Computed values

Task: estimate the HSE06 result for CsUTiTe5 (Pmma) (+2.4% biaxial strain in the (001) plane, other dimensions held).
Answer: calculated band gap 0.00 eV

Task: estimate the r2SCAN result for monoclinic BiSbTe₂Se₂ (C2/m) (2/2 superlattice).
Answer: formation energy -0.22 eV per atom

Task: estimate the r2SCAN result for the (01-1) surface of α-Y2Si2O7 (P-1) (ending in O over YO).
Answer: filled surface states above valence top 0.35 eV, empty surface states below conduction bottom 0.63 eV and tensile surface stress averaged over directions 1.0 N/m

Q: What does r2SCAN+rVV10 give for orthorhombic La₃SeS₂ (Immm)?
A: The elastic constant (C44) is 21.0 GPa, the elastic constant (C55) is 89.3 GPa and the elastic constant (C66) is 20.7 GPa.